compound; space group; functional; remark; ΔH_mix relative to MgSc2ZrO (P4/mmm) and MgLa2ZrO (P4/mmm) [meV atom⁻¹]
Mg2LaSc3Zr2O2; Fmmm; MACE-MPA-0 (machine-learned potential); doubtful: the cell and its end members may not have kept one structure; 26.36